{"formula": "Rb3PrSm2Se6 (rubidium praseodymium samarium selenide)", "sg": "C2/m, no. 12", "xc": "r2SCAN+rVV10 shifted to the HSE06 gap", "remark": "4f levels left out", "onset of direct absorption at 1 per μm [eV]": 3.25, "calculated onset above band gap [eV]": 0.60, "onset of direct absorption at 10 per μm [eV]": 3.36, "direct absorption at 589 nm [per μm]": 0.00, "efficiency of an ideal solar cell 0.5 μm thick by direct absorption [%]": 2.0}
{"formula": "C16H16O5S", "sg": "P-1, no. 2", "case": "N incorporated on the O sublattice, chemical potentials from equilibrium with the compound's decomposition products, position 2i, (x, y, z) = (0.38, 0.75, 0.55)", "xc": "r2SCAN+rVV10 with HSE06 band edges", "formation energy with Fermi level in mid gap [eV]": 1.32}
{"formula": "intermetallic LaPdCuLi", "sg": "R3m, no. 160", "case": "under +1.2% shear between [11-20] and [1-100]", "xc": "r²SCAN", "density of states within about 0.2 eV of the Fermi level [states/eV per atom]": 0.455, "mean Fermi velocity [10⁵ m/s]": 4.644, "energy relative to the unstrained cell [meV/atom]": 0.242, "shear stress [GPa]": 0.314}
{"formula": "intermetallic VMo2Cr3", "sg": "Cmmm, no. 65", "xc": "r²SCAN", "permittivity at 633 nm (ε1)": 11, "permittivity at 633 nm (ε2)": 37}
{"formula": "K2PaNpSe4 (potassium protactinium neptunium selenide)", "sg": "P2/m, no. 10", "xc": "r2SCAN+rVV10", "mean Bader charge (K) [e]": 0.79, "mean Bader charge (Pa) [e]": 1.94, "mean Bader charge (Np) [e]": 1.71, "mean Bader charge (Se) [e]": -1.31}
{"formula": "InGa2BAs4", "sg": "Pmm2, no. 25", "xc": "r2SCAN+SOC", "remark": "doubtful", "electron effective mass [electron masses]": 0.06}
{"formula": "Mg2Fe7O12 (magnesium iron oxide)", "sg": "C2/c, no. 15", "xc": "r2SCAN+U", "volume [Å³ per atom]": 10.6}
{"formula": "KPaVO4 (potassium protactinium vanadium oxide)", "sg": "Imma, no. 74", "xc": "r2SCAN+U shifted to the HSE06 gap", "calculated onset above band gap [eV]": 0.06, "onset of direct absorption at 10 per μm [eV]": 2.85, "direct absorption at 589 nm [per μm]": 0.00, "efficiency of an ideal solar cell 0.5 μm thick by direct absorption [%]": 8.3}
{"formula": "intermetallic EuNi2", "sg": "Fd-3m, no. 227", "xc": "r²SCAN", "site moments (Eu) [μB]": 6.81, "site moments (Ni) [μB]": -0.29}
{"formula": "Zr3Co2Si7", "sg": "P2/m", "xc": "r²SCAN", "interband ε2 (0.5 eV)": 75, "interband ε2 (0.75 eV)": 53, "interband ε2 (1 eV)": 45, "interband ε2 (1.25 eV)": 38, "interband ε2 (1.5 eV)": 31, "interband ε2 (2 eV)": 25}
{"formula": "CaPtGa", "sg": "Pnma", "xc": "r²SCAN", "formation energy [eV per atom]": -0.99}
{"formula": "Al2BiSb (aluminum bismuth antimonide)", "sg": "I-42d, no. 122", "case": "O incorporated on the Bi sublattice", "xc": "HSE06", "transition level above valence band (+1/-1) [eV]": 0.53, "transition level below conduction band (+1/-1) [eV]": 0.73}
{"formula": "BeHg4Te5 (beryllium mercury telluride)", "sg": "I-4, no. 82", "xc": "HSE06", "lowest optical phonon at the zone centre (negative if imaginary) [cm⁻¹]": 28.47}
{"formula": "Fe2TiSi (iron titanium silicide)", "sg": "Fm-3m, no. 225", "case": "P incorporated on the Si sublattice, growth conditions most conducive to defect formation", "xc": "r2SCAN with HSE06 band edges", "formation energy with Fermi level in mid gap [eV]": 1.50}
{"formula": "KI (potassium iodide)", "sg": "Fm-3m, no. 225", "experiment": "formation enthalpy = -78.3 kcal/mol, or -1.7 eV/atom (NaCl type, 298 K)", "xc": "PBE+D3", "formation energy [eV per atom]": -1.52}
{"formula": "Ti4Ta2NbMo2", "sg": "P-1", "xc": "r²SCAN", "volume [Å³ per atom]": 16.9}
{"formula": "LaRh3Si2 (lanthanum rhodium silicide)", "sg": "P6/mmm, no. 191", "xc": "r²SCAN", "states at the Fermi level [per eV per atom]": 0.23}
{"formula": "NaCuPuS3 (sodium copper plutonium sulfide)", "sg": "Cmcm, no. 63", "xc": "r²SCAN", "band centre from the valence band top (filled shells, S 3p) [eV]": -2.89}
{"formula": "Sr2BiGaSe5 (strontium bismuth gallium selenide)", "sg": "Cmc21, no. 36", "case": "at T = 300 K", "xc": "r2SCAN+rVV10", "frequency below which heat is carried (50%) [cm-1]": 33, "frequency below which heat is carried (90%) [cm-1]": 109}
{"formula": "K4BiPu3Se8 (potassium bismuth plutonium selenide)", "sg": "R-3m, no. 166", "xc": "r2SCAN+rVV10", "energy above hull [meV/atom]": 0.0, "cohesive energy [eV/atom]": 4.05, "density [g/cm³]": 5.98, "formation energy with spin-orbit coupling [eV/atom]": -1.580}
{"formula": "Ba3Ga2O6 (barium gallium oxide)", "sg": "I4/mmm, no. 139", "xc": "r²SCAN", "electron mass (in the ab plane) [m_e]": 0.32, "electron mass (along c) [m_e]": 1.1}
{"formula": "YTe/Ga2AsSb(001) stack", "xc": "r2SCAN with HSE06 band edges", "remark": "this method failed its lab check", "electron barrier [eV]": 0.09, "hole barrier [eV]": 0.32}
{"formula": "GeSi64", "sg": "P-43m", "case": "at 300 K", "xc": "r²SCAN", "frequency below which heat is carried (50%) [cm-1]": 124, "frequency below which heat is carried (90%) [cm-1]": 255}
{"formula": "Mg4S2I3Br", "sg": "Cm, no. 8", "xc": "rVV10", "lowest optical phonon at the zone centre (negative if imaginary) [cm⁻¹]": 47.72}
{"formula": "ZrGaH (zirconium gallium hydride)", "sg": "Pnma, no. 62", "xc": "r²SCAN", "mean Bader basin volume (Zr) [Å³]": 14.3, "mean Bader basin volume (Ga) [Å³]": 18.6, "mean Bader basin volume (H) [Å³]": 5.9}
{"formula": "Sc3CoGa5", "sg": "Amm2", "xc": "r²SCAN", "states at the Fermi level per eV per atom of its element (Sc 3d)": 0.33, "states at the Fermi level per eV per atom of its element (Co 3d)": 0.38, "states at the Fermi level per eV per atom of its element (Ga 4s)": 0.011, "states at the Fermi level per eV per atom of its element (Ga 4p)": 0.096}
{"formula": "Ba2ZnSe2F2", "sg": "P-4m2, no. 115", "xc": "r²SCAN", "distance to the next valence band [eV]": 0.00}
{"formula": "NaOH", "sg": "P21/m", "case": "(110) surface, ending in H over NaO, from the bulk band edges", "xc": "r2SCAN+rVV10", "surface electron affinity [eV]": -0.15}
{"formula": "BaMnSi (barium manganese silicide)", "sg": "Cmcm, no. 63", "xc": "r2SCAN+rVV10", "magnetic moment [μB per atom]": 0.00}
{"formula": "Cr(110) in contact with TiO2(101) (rutile structure)", "xc": "r2SCAN+rVV10", "remark": "this method failed a lab check: a work of adhesion's change between two substrates", "work of separation [J/m²]": 2.36, "work of adhesion (at most twice the metal's surface energy) [J/m²]": 2.36, "contact angle [degrees]": 104}
{"formula": "intermetallic MoNiRh2", "sg": "Pmmn, no. 59", "xc": "r²SCAN", "remark": "metallic, and in good metals electrons carry most of the heat", "bulk over shear modulus": 2.55, "longitudinal sound speed [km/s]": 6.13, "transverse sound speed [km/s]": 3.11, "mean sound speed [km/s]": 3.49, "Debye temperature [K]": 439, "minimum lattice thermal conductivity [W/(m K)]": 1.2}
{"formula": "hexagonal delafossite YCuO2", "case": "(21-30) surface, top layer CuO2, then 2 Y", "xc": "r²SCAN", "outer atoms move out from slab middle (Cu) [Å]": -0.08, "outer atoms move out from slab middle (O) [Å]": -0.06}